Calculations on HgZn7S6Se2 in P3m1 with rMGGAC yield a calculated lowest direct bandgap of 1.984 eV.

With r2SCAN, we obtain for NiRh2Ir in I4/mmm a maximum local spin magnetic moment μ_spin within a sphere of 0.67 μB.

Calculations on intermetallic HfFeGa5 in P4/mmm (under uniaxial strain of -3.6% in the [100] direction) with HSE06 yield a V/N of 15 Å^3/atom.

Calculations on Al(111) [Fm-3m]/NiWO4(120) [P2/c] with r²SCAN+rVV10 with HSE06 band edges (remark: this method failed a lab check: a barrier's change between two metals on one substrate) yield an n-SBH of 0.667 eV and a p-SBH of 3.22 eV.

Calculations on a Cu interstitial in cuprite (copper(I) oxide) with r²SCAN with HSE06 band edges yield a charge-state transition level (+1/0) referenced to the VBM of 1.88 eV and a charge-state transition level (+1/0) under the CBM of 0.15 eV.

Calculations on Ni2SiO5 in C2/m with r²SCAN+U yield a mass per unit volume of 4.42 g/cm^3 and a formation energy with respect to competing phases of 67 meV/atom.

With r²SCAN+D3(BJ), we obtain for a 2D slab of hafnium tantalum selenide (HfTaSe) in P4/nmm (2-layer slab) an energy of cleavage of 0.7 J m-2.

With r2SCAN, we obtain for BaAg2GeF8 in P2/m a ΔE_f of -2.5 eV atom⁻¹.